{"compound": "Mg5Pt2Sn", "space_group": "R-3m", "method": "DFT (r2SCAN)", "density [g/cm³]": 7.14, "cohesive energy [eV/atom]": 3.39, "states at Fermi level [per eV per atom]": 0.30}
{"compound": "MgRuBr4", "space_group": "Fdd2", "method": "hybrid DFT (HSE06)", "computed least direct gap [eV]": 2.35}
{"compound": "RuAu", "space_group": "P-6m2", "method": "DFT-PBEsol", "lowest optical phonon at the zone centre (negative if imaginary) [cm⁻¹]": 103.0}
{"compound": "Na3Au7Ga5", "space_group": "C2", "system": "no spin", "method": "DFT (r2SCAN)", "density [g/cm³]": 9.89, "cohesive energy [eV/atom]": 3.07, "states at Fermi level [per eV per atom]": 0.262}